C4H7AgN2O3 [C2221, No. 20]
functional: r2SCAN+rVV10 shifted to the HSE06 gap
threshold energy for direct absorption of 1 per micrometer: 4.98 eV
calculated absorption edge offset above E_g: 0.02 eV
threshold energy for direct absorption of 10 per micrometer: 5.50 eV
α_direct at λ = 589 nm: 0.00 per μm
ideal solar cell efficiency for a 0.5 μm thick absorber with direct absorption only: 0.0 %

MnV(PO4)2(OH)2 [P-1]
functional: r2SCAN+U shifted to the HSE06 gap
threshold energy for direct absorption of 1 per micrometer: 3.01 eV
calculated absorption edge offset above E_g: 0.25 eV
threshold energy for direct absorption of 10 per micrometer: 3.63 eV
α_direct at λ = 589 nm: 0.00 per μm
ideal solar cell efficiency for a 0.5 μm thick absorber with direct absorption only: 4.5 %